DFT results

Formula	Symmetry	Theory	Result	lab value
C18H38N4O8	P-1, no. 2	r²SCAN+rVV10	convex hull distance ΔE_hull 76 meV per atom; cohesive energy of the solid 4.40 eV/atom; volumetric mass density 1.39 g/cm3	-
C14H15O22S4Sc3	P-1	r²SCAN+rVV10	convex hull distance ΔE_hull 128 meV per atom; cohesive energy of the solid 5.14 eV/atom; volumetric mass density 2.18 g/cm3	-
C12H16Cl2CuN4O2	P-1, no. 2	r²SCAN+rVV10	convex hull distance ΔE_hull 253 meV per atom; cohesive energy of the solid 4.58 eV/atom; volumetric mass density 1.79 g/cm3	-
Cd4SiSe6	Cc, no. 9	r²SCAN+rVV10	convex hull distance ΔE_hull 0.0 meV per atom; cohesive energy of the solid 3.08 eV/atom; volumetric mass density 5.52 g/cm3	density = 5.543 g/cm³ (monoclinic, calculated from X-ray cell)
Mn3Cr(PO4)6	R3, no. 146	r²SCAN+U	convex hull distance ΔE_hull 69 meV per atom; volumetric mass density 3.24 g/cm3	-
KNpGeO5	C2/c, no. 15	r²SCAN	convex hull distance ΔE_hull 46 meV per atom; cohesive energy of the solid 5.46 eV/atom; volumetric mass density 5.67 g/cm3; formation energy with SOC -2.564 eV/atom	-
K2TaVO6	P4mm, no. 99	r²SCAN	convex hull distance ΔE_hull 70 meV per atom; cohesive energy of the solid 5.80 eV/atom; volumetric mass density 5.49 g/cm3; formation energy with SOC -2.663 eV/atom	-
Sc2Zr2O7	C2/m, no. 12	r²SCAN	convex hull distance ΔE_hull 178 meV per atom; cohesive energy of the solid 7.19 eV/atom; volumetric mass density 3.96 g/cm3	-
K2Ag2SnTe4	Fmm2, no. 42	r²SCAN+rVV10	convex hull distance ΔE_hull 1 meV per atom; cohesive energy of the solid 3.00 eV/atom; volumetric mass density 5.39 g/cm3; formation energy with SOC -0.589 eV/atom	K2Ag2SnTe4 (tetragonal): density = 5.417 g/cm³ (single crystal, calculated from X-ray cell)
C20H40CuN6O6	P-1	r²SCAN+rVV10	convex hull distance ΔE_hull 215 meV per atom; cohesive energy of the solid 4.29 eV/atom; volumetric mass density 1.59 g/cm3	-
Ag2RhV2S6	P-1	r²SCAN	convex hull distance ΔE_hull 21 meV per atom; cohesive energy of the solid 4.22 eV/atom; volumetric mass density 4.64 g/cm3	-
Ba3SeS2	Immm, no. 71	r²SCAN+rVV10	convex hull distance ΔE_hull 6 meV per atom; cohesive energy of the solid 5.01 eV/atom; volumetric mass density 4.55 g/cm3	-